Y₂TiGe₂ [P4/mbm]; r²SCAN; EFG tensor eigenvalue Vzz for Ge: 9.55 ×10²¹ V/m²; ηQ(Ge): 0.05; magnitude of e²qQ/h at the Ge site: 45.3 MHz; position of the highest-frequency peak in the germanium NQR spectrum: 7.54 MHz
Ca₂PdSb [P2₁/m]; r2SCAN+rVV10; EFG tensor eigenvalue Vzz for Pd: 11.8 ×10²¹ V/m²; ηQ(Pd): 0.92; magnitude of e²qQ/h at the Pd site: 189 MHz; position of the highest-frequency peak in the palladium NQR spectrum: 50.5 MHz; EFG tensor eigenvalue Vzz for Sb: -5.34 ×10²¹ V/m²; ηQ(Sb): 0.42
TiFeGe [I4/mmm]; r²SCAN; EFG tensor eigenvalue Vzz for Ti: -1.46 ×10²¹ V/m²; ηQ(Ti): 0.00; magnitude of e²qQ/h at the Ti site: 8.69 MHz; position of the highest-frequency peak in the titanium NQR spectrum: 1.86 MHz; EFG tensor eigenvalue Vzz for Fe: -2.63 ×10²¹ V/m²; ηQ(Fe): 0.47
FeSc₂PuO₈ [Cmmm]; r2SCAN+U; EFG tensor eigenvalue Vzz for Fe: -9.49 ×10²¹ V/m²; ηQ(Fe): 0.52; EFG tensor eigenvalue Vzz for Sc: -2.77 ×10²¹ V/m²; ηQ(Sc): 0.70; magnitude of e²qQ/h at the Sc site: 14.8 MHz; position of the highest-frequency peak in the scandium NQR spectrum: 3.00 MHz